First-principles data

the learned potential PET-MAD, at its own relaxed structure and not DFT's gives hexagonal LiThSi in P-62m a V<sub>0</sub> (MLIP-relaxed structure) of 21.81 Å³/atom, a ML-potential energy of formation for structures optimised with the same potential of -0.514 eV/atom and a formation energy with respect to competing phases, with relaxations and energies from the same ML interatomic potential of 5 meV per atom.
the learned potential PET-MAD, at its own relaxed structure and not DFT's gives tetragonal Au<sub>2</sub>Th<sub>2</sub>ON in P-4m2 a V<sub>0</sub> (MLIP-relaxed structure) of 20.45 Å³/atom, a ML-potential energy of formation for structures optimised with the same potential of -1.882 eV/atom and a formation energy with respect to competing phases, with relaxations and energies from the same ML interatomic potential of 86 meV per atom.
the learned potential PET-MAD, at its own relaxed structure and not DFT's predicts that hexagonal Mg<sub>2</sub>Ru<sub>3</sub>Sn in P6/mmm has a V<sub>0</sub> (MLIP-relaxed structure) of 18.77 Å³/atom, a ML-potential energy of formation for structures optimised with the same potential of 0.104 eV/atom and a formation energy with respect to competing phases, with relaxations and energies from the same ML interatomic potential of 251 meV per atom.
the learned potential PET-OMat, at its own relaxed structure and not DFT's predicts that NdZn2Sn2As4 in R-3m has a V<sub>0</sub> (MLIP-relaxed structure) of 25.40 Å³/atom, a ML-potential energy of formation for structures optimised with the same potential of -0.418 eV/atom and a formation energy with respect to competing phases, with relaxations and energies from the same ML interatomic potential of 39 meV per atom.